## SrAg2PbCl6 [R-3, No. 148], [1-100] axis strained uniaxially by +1.5%
DFT-HSE06 results
lattice constant c: 20.16 Å
density: 3.983 g/cm³
mean distance to the nearest neighbour: 2.707 Å
shortest distance from Cl to its first shell of neighbours: 2.649 Å
longest distance from Cl to its first shell of neighbours: 3.099 Å
mean transverse strain: -0.614 %